{"formula": "Ir2AlSr6O12", "sg": "#12", "xc": "r2SCAN", "log-log slope of magnetic moment versus volume": 0.04, "bulk modulus under hydrostatic loading [GPa]": 141}
{"formula": "amorphous O-In (40 at.% In, balance O)", "case": "In vacancy, site average", "xc": "HSE06", "remark": "this method failed its lab check; a learned potential made the glass", "effective on-site correlation energy U at charge -2 [eV]": -0.91}
{"formula": "Ga2Ni4ZrHf", "sg": "#187", "xc": "r2SCAN", "average Bader volume of Hf [Å^3]": 13.4, "average Bader volume of Zr [Å^3]": 13.5, "average Bader volume of Ni [Å^3]": 14.5, "average Bader volume of Ga [Å^3]": 14.4}
{"formula": "SrSn5Te6", "sg": "C2/m", "xc": "r2SCAN+rVV10", "C46 [GPa]": 22.3}